Calculated properties

Q: What does HSE06 give for CaSnO3 (Pnma)?
A: The electronic band gap calculated with SOC is 4.22 eV.
In experiments on CaSnO3 (Pnma), the optical gap is 4.44 eV (perovskite).

Task: estimate the r2SCAN result for Sc3RhPt2Ga3 (P-62m).
Answer: calculated band gap in the presence of spin-orbit coupling 0.00 eV